Mg3N16Zr12 [R-3m] | DFT-r2SCAN | cell volume V (hexagonal axes, 93 atoms): 1159 Å³ | volume per atom: 12.46 Å³
PbMoF6 [Fm-3m] | DFT-PBEsol | cell volume V (32 atoms): 675.8 Å³ | volume per atom: 21.12 Å³
ordered Ga0.25Al1.75O3 [R-3] | DFT-r2SCAN | unit-cell volume (hexagonal axes): 1037 Å³ | number of atoms in the cell: 120
Al2As3In3Sb2 [Imm2] | DFT-HSE06 | unit-cell volume: 572.3 Å³ | number of formula units Z: 2
BiFeO3 [R-3c] | MACE-MPA-0 (machine-learned potential) | conventional cell volume (hexagonal axes, Z = 6): 373.0 Å³
Au3InPd2 [P-6m2] | DFT-PBEsol | unit cell volume: 100.8 Å³ | number of atoms in the cell: 6
TaW [Cmmm] | DFT-PBE | conventional cell volume: 68.17 Å³ | number of formula units Z: 2
NiRbSe3U [Cmcm] | r²SCAN+rVV10 | conventional cell volume (Z = 4): 638.4 Å³ | volume per atom: 26.60 Å³
Cl4FeRb [Cc] | r²SCAN+U+rVV10 | volume of the unit cell (Z = 4): 741.4 Å³ | volume per atom: 30.89 Å³
PtV2O6 [P-1] | DFT-r2SCAN | unit-cell volume (Z = 1): 105.4 Å³ | volume per atom: 11.71 Å³
AlIn2LaZn [I4mm] | vdW-DF3-opt1 | unit-cell volume (Z = 2): 227.3 Å³ | volume per atom: 22.73 Å³
VRh2Zn [P4/mmm] | DFT-r2SCAN | unit-cell volume: 53.92 Å³ | number of formula units Z: 1 | volume per atom: 13.48 Å³
312 MAX phase C2GeTi3 | revPBE+D3 | unit cell volume (Z = 2): 141.0 Å³
InNbS6Sr2 [Pmm2] | PET-OMat-S (machine-learned potential) | volume of the conventional unit cell (Z = 1): 264.9 Å³
In2AlN3 [Imm2] | PET-OMat-S (machine-learned potential) | unit cell volume: 168.5 Å³ | number of atoms in the cell: 12 | volume per atom: 14.04 Å³
RbYIn2Br6 [R3] | SevenNet-l3i5 (machine-learned potential) | unit cell volume (hexagonal axes): 1279 Å³ | number of atoms in the cell: 30 | volume per atom: 42.64 Å³
CoFe3Li4O8 [C2/m] | r²SCAN+U | volume of the conventional unit cell (Z = 2): 290.2 Å³
ordered BaSi0.75Ge0.25N2 [P-4] | DFT-HSE06 | cell volume (16 atoms): 234.2 Å³
cubic HfO2 [Fm-3m] | DFT-HSE06 | unit cell volume (12 atoms): 129.3 Å³
Ba4HfO12Pb2Sn [I4/mmm] | MACE-MPA-0+D3(BJ) (machine-learned potential) | unit-cell volume (Z = 2): 611.8 Å³
Ge4O5Sn [I4] | DFT-r2SCAN | cell volume V: 310.1 Å³ | number of formula units Z: 2
Hg3Se3Te4Zn4 [R3m] | PET-MAD-S 1.6 (machine-learned potential) | conventional cell volume (hexagonal axes, 42 atoms): 1211 Å³
F6K2ScTl [F-43m] | r²SCAN0 | volume of the conventional unit cell (Z = 4): 718.4 Å³
Si2TaW [R-3m] | DFT-PBEsol | cell volume (hexagonal axes, 12 atoms): 192.3 Å³
La2Ni2Te [P63/mmc] | r²SCAN+rVV10 | volume of the unit cell (10 atoms): 247.1 Å³ | volume per atom: 24.71 Å³
Cu3Pt2 [R-3m] | DFT (LDA) | volume of the conventional unit cell (hexagonal axes): 191.9 Å³ | number of atoms in the cell: 15
Pt2PbSb [P-6m2] | DFT-r2SCAN | unit-cell volume (4 atoms): 86.20 Å³
MgHgAs8 [C2221] | DFT-r2SCAN | volume of the conventional unit cell: 970.8 Å³ | number of atoms in the cell: 40
SrPtAuBi2 [P21/m] | r²SCAN+rVV10 | cell volume V: 265.5 Å³ | number of atoms in the cell: 10 | volume per atom: 26.55 Å³
cubic O3SrTa | MACE-MPA-0 (machine-learned potential) | unit-cell volume: 66.98 Å³ | number of formula units Z: 1
LiNaTe [P4/nmm] | r²SCAN+rVV10 | cell volume: 147.4 Å³ | number of atoms in the cell: 6
IrW [Cmmm] | DFT-PBEsol | conventional cell volume: 119.0 Å³ | number of atoms in the cell: 8